Calculations on Cd2P2Se6 (space group R-3) with r2SCAN+rVV10 yield a net spin moment of 0.0 μB/atom.
Calculations on K2UTcO6 (space group P-1) with r²SCAN yield a calculated direct gap Eg^dir of 0.77 eV.
Calculations on LiMgCdIn (space group I-4m2) with r²SCAN yield a solar-weighted absorptance of a planar surface of 17 %, a LSPR quality factor −ε′/ε″ (λ = 250 nm) of 2.20, a 250 nm reflectivity of 73 %, a T_vis (daylight, 10 nm thick film) of 27 %, a polarised reflectance contrast ΔR at 250 nm of 3 points and an intermediate principal plasma energy normalized to the largest of 1.
With a learned potential, quasi-harmonic to first order, on a structure that the potential relaxed and DFT didn't, we obtain for Y4Pd3 (space group I-43d) a MLIP-predicted CLTE at room temperature, averaged over the three axes of 11.2 ppm/°C, a linear thermal expansivity α averaged over 300–1000 K with a machine-learned force field of 11.4 ppm/°C, a Grüneisen γ (300 K, ML potential) of 1.49, a thermal pressure coefficient at room temperature from a machine-learning potential of 2.55 MPa/K, an αa(300 K) from a machine-learned interatomic potential of 11.2 ppm/°C and a MLIP-predicted axial thermal expansion coefficient αb at room temperature of 11.2 ppm/°C.